Computed values

r2SCAN predicts that tetragonal B$_4$LaOs$_4$ [P4$_2$/n] has a mean atomic volume of 12.9 A^3/atom.